Calculated properties

## HfTaMoO<sub>6</sub> in P-31c
r2SCAN+U and HSE06 results
ε(0): 21.7

## Nb3Br8 in P-3m1
r2SCAN+rVV10 and PBEsol+U results
vibrational frequency with the highest IR intensity: 200 cm^-1
IR intensity of the most intense mode: 594 km/mol
total integrated IR intensity: 1102 km/mol

## Ca3Sn4 in Immm, 119Sn Mössbauer spectrum
r2SCAN results
average Mössbauer isomer shift (IS) referenced to CaSnO<sub>3</sub> or SnO<sub>2</sub>: 2.09 mm/s

## Y2PoSe2 in Immm
r2SCAN+rVV10 results
shortest Y–Se bond length: 2.83 Å
shortest Y–Po bond length: 3.12 Å

## TbCuPb in P63mc
r2SCAN results
C<sub>abs</sub>/V of a small sphere in water (400–700 nm): 13 μm²/μm³
C<sub>abs</sub>/V of a small sphere in water (700–1350 nm): 2.7 μm²/μm³

## PbCe2ThGe4O16 in C222
r2SCAN results
compression modulus: 158 GPa

## Na2HP3O9 in P-1
r2SCAN results
stiffness matrix element C<sub>24</sub>: -2.4 GPa
stiffness matrix element C<sub>25</sub>: -0.3 GPa
stiffness matrix element C<sub>26</sub>: 2.1 GPa
stiffness matrix element C<sub>34</sub>: 0.9 GPa
stiffness matrix element C<sub>35</sub>: 1.7 GPa
stiffness matrix element C<sub>36</sub>: -0.9 GPa

## V2W2Mo3 in C2/m, (010) surface, ending in V2W2Mo3 over V2W2Mo3
r2SCAN results
directionally averaged tensile surface stress: 3.8 N/m

## TaNbAu<sub>2</sub> in Pmma
r2SCAN results
n(Ta 5d) per atom summed over filled states: 4.0
tantalum 5d band centre (filled states only, Fermi level at zero): -2.16 eV
n(Nb 4d) per atom summed over filled states: 4.3
niobium 4d band centre (filled states only, Fermi level at zero): -2.13 eV
n(Au 5d) per atom summed over filled states: 9.6
gold 5d band centre (filled states only, Fermi level at zero): -5.01 eV

## Ag<sub>2</sub>AuAsSe<sub>4</sub> in I-4
r2SCAN results
V/N: 26.0 Å^3/atom

## Y5Pd4In in P4/mmm
r2SCAN results
real permittivity ε′ at 633 nm: -2.5
imaginary part of the dielectric function at 633 nm: 11

## La<sub>6</sub>GaAl<sub>2</sub> in Immm
r2SCAN results
average Bader volume of La: 31.3 Å^3
average Bader volume of Ga: 38.7 Å^3
average Bader volume of Al: 31.1 Å^3

## LiOsCl<sub>6</sub> in C2/m
r2SCAN+rVV10 results
n(Os 5d) per atom summed over filled states: 5.8
occupied Os 5d band center relative to the valence band maximum: -3.86 eV
n(Cl 3p) per atom summed over filled states: 5.3
occupied Cl 3p band center relative to the valence band maximum: -2.30 eV

## YMg<sub>14</sub>Mn in Amm2
r2SCAN results
4d-projected local density of states at the Fermi level per eV per yttrium atom: 1.56
3d-projected local density of states at the Fermi level per eV per manganese atom: 0.60

## MoF<sub>4</sub> in P1
r2SCAN+U+rVV10 and HSE06 results
highest infrared-active longitudinal optical mode frequency: 720 cm^-1

## Ag<sub>2</sub>Zn<sub>7</sub>Al<sub>2</sub> in C2/m
r2SCAN results
energy width ΔE of the hyperbolic window: 0.00 eV
average interband ε₂ between 800 and 2500 nm: 63

## AgBi<sub>2</sub>InS<sub>5</sub> in Cmc2<sub>1</sub>, antisite Ag on the Bi sublattice (AgBi), 4a position (0, 0.35, 0.28), optimal growth conditions for forming this defect
r2SCAN with HSE06 band edges results
remark: further charges may be stable
formation energy in the 0 charge state with the Fermi level at the valence band maximum: 1.20 eV
formation energy in the -2 charge state with the Fermi level at the valence band maximum: 2.23 eV
formation energy in the -4 charge state with the Fermi level at the valence band maximum: 6.23 eV

## tetragonal Rb<sub>2</sub>KInF<sub>6</sub>
HSE06 results
theoretical minimum direct energy gap: 7.81 eV
theoretical E<sub>g</sub> (with SOC): 7.63 eV

## filled skutterudite Fe<sub>4</sub>P<sub>12</sub>Tb
r2SCAN results
Im ε<sub>inter</sub> at ħω = 0.5 eV: 16
Im ε<sub>inter</sub> at ħω = 0.75 eV: 5.2
Im ε<sub>inter</sub> at ħω = 1 eV: 3.9
Im ε<sub>inter</sub> at ħω = 1.25 eV: 1.5
Im ε<sub>inter</sub> at ħω = 1.5 eV: 2.9
Im ε<sub>inter</sub> at ħω = 2 eV: 15

## SrY2Se4 in Pnma
r2SCAN+rVV10, averaged at 300 K results
mean hole effective mass m<sub>h</sub>*: 0.74 m0

## NbIrP in Pnma
r2SCAN results
magnetization M: 0.00 μ_B/atom

## CdTlSbS in R3m
BEEF-vdW results
theoretical energy band gap: 0.00 eV

## alpha-GaGeTe, Te-site vacancy (VTe)
HSE06 results
remark: further charges may be stable
charge-state transition level (0/−2) referenced to the VBM: 0.62 eV
charge-state transition level (0/−2) under the CBM: 0.28 eV

## SnNi<sub>2</sub>Se<sub>3</sub> (0001) in P-3m1, 10.1 Å thick
PBEsol+DMFT results
maximum long-time d-shell magnetic moment in the paramagnetic phase: 0.322 μ_B
max. d-shell μ<sub>inst</sub>: 1.098 μ_B
mass enhancement factor: 1.297

## Sc<sub>7</sub>Te in Cmcm
r2SCAN+rVV10 results
density of states within about 0.4 eV of the Fermi energy: 1.190 states/eV per atom

## V<sub>2</sub>GeC MAX phase
HSE06+D3 results
a: 2.947 Å
cell parameter along the c axis: 11.706 Å
measured: a = 3, c = 12.25 Å (MAX phase)

## YNbN<sub>2</sub> in P6<sub>3</sub>/mmc, biaxially strained by +4.5% in the (0001) plane
HISS results
frequency of the lowest Γ-point optical mode (negative values denote imaginary frequencies): 111.8 cm^-1

## NbS in P-6m2, temperature: 600 K
r2SCAN results
cubic anharmonic force as a percentage of the harmonic force at classical thermal displacements: 20
four-phonon scattering as a percentage of all scattering of heat-carrying phonons: 10
percentage of lattice thermal conductivity from wave-like tunnelling: 1

## Pd<sub>5</sub>B<sub>2</sub> in contact with 6H-SiC(0001)
r2SCAN with HSE06 band edges results
remark: this method failed its lab check
barrier height Φ<sub>Bn</sub>: 1.14 eV
barrier height Φ<sub>Bp</sub>: 1.77 eV

## YScO<sub>3</sub>(001) deposited on CoF<sub>2</sub>(100)
r2SCAN+rVV10 results
work of separation: 2.39 J/m^2
closest atomic contact across the interface: 1.92 Å
interface dipole: -1.69 eV

## NiAs-type ScTe in P6<sub>3</sub>/mmc, wavelength: 633, thickness: 10
r2SCAN, for the best-conducting or the mean polarisation results
ħω_p of the lowest plasmon (most conductive polarisation or polarisation average): 2.00 eV

## Cs<sub>3</sub>MoF<sub>8</sub> in Cmc2<sub>1</sub>
r2SCAN+U results
zz component of the Mo electric-field-gradient tensor in its principal axis system: 21.1 ×10²¹ V/m²
electric field gradient asymmetry η at the molybdenum nucleus: 0.03
magnitude of the Mo quadrupole coupling constant: 11.2 MHz
highest Mo NQR frequency: 3.37 MHz